Simulation summary

Compound; Space group; Functional; Result
PbPdF6; R-3m; r2SCAN; "unit cell volume (hexagonal axes, Z = 3) 321.1 Å³; volume per atom 13.38 Å³"
ordered K1.5Rb1.5H2F; C2; HSE06; "unit cell volume 564.9 Å³; number of atoms in the cell 24"
RuFe3Al4; P4/mmm; PBEsol; "unit cell volume 95.85 Å³; number of atoms in the cell 8"
Ta5NbTe8; Pm; PBEsol; "unit cell volume 350.2 Å³; number of formula units Z 1"
MnCo2Ge; Fm-3m; PBEsol; "unit cell volume 180.7 Å³; number of formula units Z 4"
PdS; P63/mmc; LAK; unit cell volume (4 atoms) 69.29 Å³
Ba4Mn4(P2NO6)(P2O7)3; P1; r²SCAN+U; "unit cell volume 582.1 Å³; number of atoms in the cell 44; volume per atom 13.23 Å³"
Ta2IrNi8; C2/m; PBEsol; "unit cell volume 262.0 Å³; number of atoms in the cell 22"